DFT results

Crystal & Space group & System & Functional & Isomer shift against InSb (Sb) [mm/s] & Quadrupole coupling (Sb) [mm/s] & Field gradient Vzz (Sb) [×10²¹ V/m²] & Field gradient's asymmetry (Sb) \\
\hline
Zr5SnSb2 & I4/mcm & 121Sb Mössbauer spectrum & DFT (r2SCAN) & 2.23 & -5.78 & 13.2 & 0.68 \\